DFT results

Formula & Space group & Case & Theory & Result \\
\hline
Al$_{3}$MnTi$_{4}$ & P4/mmm, tetragonal & - & DFT (r2SCAN) & plasma frequency 2.68 eV; rms Fermi velocity 2.33 ×10⁵ m/s; resistivity times mean free path 17.9 ×10⁻¹⁶ Ω m²; lowest plasma frequency 1.78 eV; highest plasma frequency 3.03 eV; resistivity times mean free path along best axis 14.4 ×10⁻¹⁶ Ω m² \\
InSbSe & Cm, monoclinic & temp. 600 K & r2SCAN+rVV10 & cubic forces at classical thermal displacements percent of harmonic 27; four phonon percent of heat carrying phonons scattering 22; tunnelling percent of conductivity 6 \\
Eu2MgIrO6 & P21/c & - & DFT (r2SCAN) & energy of formation -2.49 eV per atom \\
Hf3TaC4 & R-3m & - & DFT (r2SCAN) & mean interband ε2 from 800 to 2500 nm 13 \\
Hg0.3125Zn0.375Cd0.3125S0.375Se0.5Te0.125/Zn0.5Cd0.5Se on InP(001) & - & - & HSE06 with spin–orbit coupling & electron barrier from the first layer into the second 0.455 eV; hole barrier from the first layer into the second 0.262 eV; calculated first layer's gap 1.03 eV; calculated second layer's gap 1.75 eV \\
Li2NpPuS4 & P2/m & - & hybrid DFT (HSE06) & calculated least direct gap 1.17 eV \\
WTi$_{3}$P$_{2}$O$_{12}$ & R-3c, rhombohedral & - & hybrid DFT (HSE06) & energy of formation -2.36 eV per atom \\
ordered Hf$_{0.125}$Zr$_{0.625}$Ti$_{0.25}$ & Immm, orthorhombic & - & DFT (r2SCAN) & nearest neighbours (Zr–Ti) 2.84 Å; nearest neighbours (Hf–Hf) 3.11 Å \\